Simulation summary

| crystal | space group | method | effective polar phonon energy [meV] |
|---|---|---|---|
| monoclinic Po1 Se2 | C2/m, #12 | phonons at Γ and the response to a field (r2SCAN+rVV10) | 16 |